Calculated properties

Task: estimate the DFT-r2SCAN result for Ti4ON3 (Pm-3m, #221).
Answer: D(EF) 0.47 per eV per atom

Q: What does DFT-r2SCAN give for BaCuIn2Sn (I4mm, #107)?
A: The D(EF) is 0.35 per eV per atom.

Q: What does DFT-r2SCAN give for Co4Ga3Ge (R3)?
A: The D(EF) is 0.77 per eV per atom.

Q: What does DFT-r2SCAN give for Y3MnB7 (Cmcm)?
A: The D(EF) is 0.20 per eV per atom.

Task: estimate the r2SCAN+rVV10 result for In7GaBi2 (C2/c).
Answer: D(EF) 0.40 per eV per atom

Q: What does DFT-r2SCAN give for Cu2Cr3GeS8 (R-3m, #166)?
A: The D(EF) is 0.35 per eV per atom.

Q: What does DFT-r2SCAN give for Ru2Rh3 (C2/m, #12)?
A: The D(EF) is 1.08 per eV per atom.

Q: What does DFT-r2SCAN give for ErZnGa (P63/mmc, #194)?
A: The D(EF) is 0.37 per eV per atom.

Q: What does DFT-r2SCAN give for NbRuRhGa (F-43m)?
A: The D(EF) is 0.63 per eV per atom.

Q: What does r2SCAN+rVV10 give for Ni5IrSe12 (C2/m, #12)?
A: The D(EF) is 0.21 per eV per atom.

Task: estimate the DFT-r2SCAN result for FeInZrS3 (Cmcm).
Answer: D(EF) 0.22 per eV per atom

Q: What does DFT-r2SCAN give for ScMgPdIn (F-43m)?
A: The D(EF) is 0.54 per eV per atom.

Q: What does DFT-r2SCAN give for pyrite-type OsSe2?
A: The D(EF) is 0.017 per eV per atom.

Task: estimate the DFT-r2SCAN result for Ca2Co2CP2 (C2/m, #12).
Answer: D(EF) 0.38 per eV per atom

Q: What does DFT-r2SCAN give for Ba3Au2In7 (R-3m, #166)?
A: The D(EF) is 0.50 per eV per atom.

Q: What does DFT-r2SCAN give for CaAl (Pbcm, #57)?
A: The D(EF) is 0.71 per eV per atom.

Task: estimate the DFT-r2SCAN result for Ni2PdSi (Cmcm).
Answer: D(EF) 0.51 per eV per atom

Task: estimate the DFT-r2SCAN result for Pu2TcIn (P4/mmm, #123).
Answer: D(EF) 1.19 per eV per atom

Q: What does r2SCAN+rVV10 give for CsPdTe (C2/m, #12)?
A: The D(EF) is 0.32 per eV per atom.

Task: estimate the DFT-r2SCAN result for SrYAg10 (Pmmm, #47).
Answer: D(EF) 0.51 per eV per atom

Task: estimate the DFT-r2SCAN result for MgCu3Au4 (Pmma).
Answer: D(EF) 0.29 per eV per atom

Task: estimate the DFT-r2SCAN result for Ti5Ni4P4 (I4/m, #87).
Answer: D(EF) 0.74 per eV per atom

Q: What does DFT-r2SCAN give for Y2Ni2Cu (C2/c)?
A: The D(EF) is 0.69 per eV per atom.

Task: estimate the DFT-r2SCAN result for ScHf2NbC4 (P2/m, #10).
Answer: D(EF) 0.13 per eV per atom

Q: What does DFT-r2SCAN give for YIrPtSi2 (P4/nmm, #129)?
A: The D(EF) is 0.28 per eV per atom.

Task: estimate the r2SCAN+rVV10 result for Sr3Ni2Sb4 (C2/m, #12).
Answer: D(EF) 0.28 per eV per atom

Q: What does DFT-r2SCAN give for Y6PdSi2 (P-62m, #189)?
A: The D(EF) is 0.72 per eV per atom.

Q: What does DFT-r2SCAN give for SrTiPt2Zn (I-4m2, #119)?
A: The D(EF) is 0.88 per eV per atom.

Task: estimate the r2SCAN+rVV10 result for Y8Ga3Te4Se (R-3m).
Answer: D(EF) 0.43 per eV per atom

Task: estimate the DFT-r2SCAN result for Ti2Rh5P (Pbam, #55).
Answer: D(EF) 0.10 per eV per atom

Q: What does DFT-r2SCAN give for Ti5C4O (R-3m, #166)?
A: The D(EF) is 0.42 per eV per atom.

Task: estimate the DFT-r2SCAN result for EuNi2SiP (I4mm, #107).
Answer: D(EF) 0.71 per eV per atom